First-principles data

Formula, System, Theory, Remark, Result
"I41/amd Sn(100) on Ibam Ba2ZnAs2(110), fit 2", -, r²SCAN+rVV10 with HSE06 band edges, this method failed a lab check: a barrier's change between two metals on one substrate, n-SBH 0.723 eV; p-SBH 0.394 eV
Nb2CS2/MoSi2N4 monolayer junction, -, r²SCAN+rVV10 with HSE06 band edges, "this method failed a lab check: a barrier's change between two contacts, against spectra", n-SBH 1.92 eV; p-SBH 0.461 eV
Al(001) on a rutile-structured ZnF2(110) substrate, -, r²SCAN+rVV10 with HSE06 band edges, -, n-SBH 0.79 eV
Os in contact with 3C-SiC(110), -, r²SCAN with HSE06 band edges, this method failed its lab check, n-SBH 0.79 eV; p-SBH 1.43 eV
P-6m2 TaN(10-11) on P-3m1 Ge2Sb2Te5(0001), -, r²SCAN+rVV10 with HSE06 band edges, this method failed a lab check: a barrier's change between two metals on one substrate, n-SBH -0.14 eV; p-SBH 0.47 eV
"NiSi(010)/Si(001), O interstitial at the interface", incorporated dose: 1.69x10^14 at/cm2, HSE06, another sort of site lies lower; an idealized interface; the same calculation in r2SCAN failed its lab check, n-type Schottky barrier height 0.66 eV; barrier height for hole injection from the contact 0.49 eV
Tl(0001) on a rhombohedral perovskite-structured LaAlO3(10−14) substrate, -, r²SCAN+rVV10 with HSE06 band edges, -, n-SBH 1.28 eV
Re(0001)/CuInSe2(101), -, r²SCAN+rVV10 with HSE06 band edges, this method failed a lab check: a barrier's change between two metals on one substrate, n-SBH 0.137 eV; p-SBH 0.605 eV
Bi(0001) on a berlinite-structured GaPO4(01−12) substrate, -, r²SCAN+rVV10 with HSE06 band edges, -, n-SBH 2.26 eV
MgAu(100)/AgTcO4(001), -, r²SCAN+rVV10 with HSE06 band edges, this method failed a lab check: a barrier's change between two metals on one substrate, n-SBH 0.20 eV; p-SBH 2.32 eV
P6422 TaSi2(0001) on P-3m1 Ge2As2Te5(0001), -, r²SCAN+rVV10 with HSE06 band edges, this method failed a lab check: a barrier's change between two metals on one substrate, n-SBH 0.09 eV; p-SBH 0.36 eV
C2/m Ni3Sn4(001) on F-43m CdTe(110), -, r²SCAN+rVV10 with HSE06 band edges, this method failed a lab check: a barrier's change between two metals on one substrate, n-SBH 0.39 eV; p-SBH 0.90 eV
MgRh in contact with ZnO(0001), -, r²SCAN with HSE06 band edges, this method failed its lab check, n-SBH 0.15 eV; p-SBH 2.35 eV
W(110) on a HfO2(110) (polar orthorhombic hafnia type) substrate, -, r²SCAN+rVV10 with HSE06 band edges, -, n-SBH 2.30 eV
Au(110)/perovskite CaSnO3(001), -, r²SCAN+rVV10 with HSE06 band edges, this method failed a lab check: a barrier's change between two metals on one substrate, n-SBH 1.49 eV; p-SBH 2.72 eV
IrO2(110)/Ag2ZnSiS4(010), -, r²SCAN+rVV10 with HSE06 band edges, this method failed a lab check: a barrier's change between two metals on one substrate, n-SBH 1.92 eV; p-SBH 1.06 eV